Measurements on unstrained Ta2O5 (phase not stated) find a band gap of 3.9 eV. HSE06 predicts that Ta2O5 (space group Pmmn) (+1.5% uniaxial strain along [010]) has a calculated band gap Eg of 3.80 eV.